r2SCAN+rVV10 predicts that W(110) (Pm-3n) with a Pt(110) (Fm-3m) overlayer, lattice match 3 has a work of interfacial separation of 5.96 J m-2, a closest atomic contact across the interface of 2.58 angstrom and a ΔΦ (film relative to the substrate) of 0.861 eV. DFT (r2SCAN) predicts that TiNbSnB (P-6m2) has a per-atom electron population of the occupied Ti(3d) states of 2.8, an occupied Ti 3d band center relative to the Fermi level of -1.99 eV, a per-atom electron population of the occupied Nb(4d) states of 4.2, an occupied Nb 4d band center relative to the Fermi level of -2.69 eV, a per-atom electron population of the occupied Sn(5s) states of 1.4 and an occupied Sn 5s band center relative to the Fermi level of -7.66 eV.